Formula	Space group	System	Functional	Remark	Result	observed
Ba4As2HBr	R-3m, no. 166	-	rev-vdW-DF2	-	heat of formation -1.29 eV/atom	-
needle-like SrHfSe3	Pnma	-	DFT-r2SCAN	-	r2SCAN-calculated ε_inf 8.88	-
Pt6Si5(001) grown on cubic ZrO2(111)	-	-	r²SCAN+rVV10	-	shortest interatomic distance across the interface 1.68 Å; interface dipole (ID) 0.390 eV	-
BaCu2GeS4	P3121	(10-10) surface, ending in half a plane of S over Ge, from the bulk band edges	DFT-r2SCAN	-	surface ionization potential (IP) 4.72 eV	-
Ba2TeBr2F	Ibam, no. 72	-	DFT-HSE06	-	calculated energy band gap 0.00 eV	-
Ca6In5 intermetallic	Immm, no. 71	-	DFT-r2SCAN	-	real relative permittivity (n² − k²) at 633 nm -4.4; imaginary part of the relative permittivity at 633 nm 9.5	-
CdPbZr6 intermetallic	P4/nmm, no. 129	2 + 2 superlattice	PET-MAD-S 1.6 (machine-learned potential)	-	volume per atom 22.6 A^3/atom	-
Y6PtTe5 (yttrium platinum telluride)	C2/m, no. 12	-	r²SCAN+rVV10	-	minimum Y–Pt interatomic distance 2.76 Å; minimum Y–Te interatomic distance 3.09 Å	-
SrAl2Se4 (strontium aluminum selenide)	Cccm, no. 66	-	r²SCAN+rVV10 and r²SCAN	-	strongest IR peak position 326 cm⁻¹; intensity of the strongest infrared line 711 km/mol; total IR intensity 2069 km/mol; maximum polar LO phonon wavenumber 415 cm⁻¹	-
MnPt3Se8 (manganese platinum selenide)	R-3m, no. 166	-	r²SCAN+rVV10	-	energy per unit area required to peel a layer from the bulk 19.7 meV/Å²; exfoliation energy 76 meV per atom; exfoliation energy E_exf referenced to a more stable stacking sequence 21.0 meV/Å²	-
Cs2ScU3O12 (cesium scandium uranium oxide)	R-3m, no. 166	-	DFT-r2SCAN	-	minimum U–O interatomic distance 1.95 Å; minimum Sc–O interatomic distance 2.09 Å; minimum Cs–O interatomic distance 3.40 Å	-
LuAgO (lutetium silver oxide)	P4/nmm, no. 129	-	DFT-r2SCAN	-	highest phonon frequency at q = 0 for the cell used in the calculation 636.0 cm⁻¹	-
type-I clathrate K4Si23	-	-	RPBE	-	compressional wave velocity vp 7.53 km s⁻¹; shear-wave speed 4.63 km s⁻¹; Debye temperature (ΘD) 551 K	Debye temperature = 577 K (type-I clathrate)
AgMgGaTe3	I-42d	(110) surface	DFT-r2SCAN	-	surface ionization potential (IP) 5.61 eV	-
Mg3Pd7Si4 (magnesium palladium silicide)	C2/m, no. 12	-	DFT-r2SCAN	-	Pd 4d orbital occupancy per atom 9.4; normalized first moment of the occupied Pd 4d projected density of states about EF -3.97 eV; Si 3p orbital occupancy per atom 3.1; normalized first moment of the occupied Si 3p projected density of states about EF -4.06 eV	-
NbVS3 (niobium vanadium sulfide)	P-3, no. 147	-	r²SCAN+rVV10	-	volume per atom 17.3 A^3/atom	-
Cs4Cu2BiAs (cesium copper bismuth arsenide)	Amm2, no. 38	-	r²SCAN+rVV10 shifted to the HSE06 gap	-	RI (long-wavelength limit) 2.63; high-frequency dielectric constant 6.93; real refractive index (589 nm) 3.44; long-wavelength birefringence 0.342; refractive-index anisotropy at 589 nm 1.003; direct absorption onset at α = 1 μm⁻¹ 1.83 eV	-
Sc5PdGa4 intermetallic	P4/mmm, no. 123	(110) face, 7.0 Å film	WC	doubtful: it includes the strain energy of another functional's geometry	surface energy per unit area 1.46 J/m^2	-
Sn3GeC4	Amm2	-	DFT-r2SCAN	-	calculated energy band gap 1.52 eV	-
Mg3Ni4Al intermetallic	P4/mmm, no. 123	-	DFT-r2SCAN	-	R(450 nm) 46 %; R(550 nm) 49 %; R(633 nm) 56 %; R(650 nm) 58 %	-
Sc3GeN2	P63/mmc, no. 194	interstitial beryllium atom (Be_i)	DFT-r2SCAN	-	single-atom beryllium binding energy in the host -0.87 eV; ΔV on adding one Be atom 5.2 Å^3; Be-induced change in net cell magnetic moment (one atom added) 0.00 μB	-
Ba2Al7Si (barium aluminum silicide)	P-4m2, no. 115	(112) face, 2 Al termination above Ba2Al3Si	DFT-r2SCAN	-	directionally averaged tensile surface stress 1.6 N/m	-
MgYPtGe2 (magnesium yttrium platinum germanide)	I-4m2, no. 119	-	WC	-	heat of formation -0.79 eV/atom	-
SiTe2	P21/c	-	HSE06+SOC	-	intrinsic thermopower at 600 K with a scattering rate proportional to the density of states 114 μV/K; intrinsic thermopower at 900 K with a scattering rate proportional to the density of states -88 μV/K	-
Sr2AuIn7 intermetallic	P-4m2, no. 115	-	DFT-r2SCAN	-	imaginary dielectric function ε2 (interband only) at 3 eV 13; imaginary dielectric function ε2 (interband only) at 5 eV 3.8	-
B20 PtAl	P213	-	PBEsol+SOC	-	energy below which phonons contribute half of the electrical resistivity at 77 K 12 meV	-
Ca3Pt8Au	R3m	-	DFT-r2SCAN	-	imaginary dielectric function ε2 (interband only) at 3 eV 13; imaginary dielectric function ε2 (interband only) at 5 eV 6.2	-
BaMnRuP2 (barium manganese ruthenium phosphide)	I-4m2, no. 119	-	DFT-r2SCAN	-	11 component of the elastic stiffness tensor in Voigt notation 163 GPa; 12 component of the elastic stiffness tensor in Voigt notation 53.1 GPa; 13 component of the elastic stiffness tensor in Voigt notation 53.3 GPa; 33 component of the elastic stiffness tensor in Voigt notation 118 GPa; 44 component of the elastic stiffness tensor in Voigt notation 41.8 GPa; 66 component of the elastic stiffness tensor in Voigt notation 71.3 GPa	-
ordered Mg0.5Zn0.5Se	I-42d, no. 122	magnesium interstitial (Mg_i), in the growth that favours it most	r²SCAN+rVV10 with HSE06 band edges	-	formation energy at the VBM for charge state +2 -1.47 eV; formation energy at the VBM for charge state -2 10.10 eV	-
La2IrGa2 intermetallic	C2/m, no. 12	-	DFT-r2SCAN	-	DOS at EF with SOC 0.79 per eV per atom	-
NbOBr3	P-421m	holes	r²SCAN+SOC	-	Seebeck coefficient S at T = 300 K and doping concentration 1e+18 cm⁻³ 674 μV/K; Seebeck coefficient S at T = 300 K and doping concentration 1e+19 cm⁻³ 475 μV/K; Seebeck coefficient S at T = 300 K and doping concentration 1e+20 cm⁻³ 277 μV/K; Seebeck coefficient S at T = 300 K and doping concentration 1e+21 cm⁻³ 79 μV/K	-
Ni0.75Pt0.25Si	Pnma	random alloy	DFT-r2SCAN	-	heat of formation -0.52 eV/atom	-